Calculated properties

Co4As11Te in Cm, No. 8 | r2SCAN | heat of formation: -0.2 eV/atom
C9H15N5O3 in P-1 | r2SCAN+rVV10 | heat of formation: -0.3 eV/atom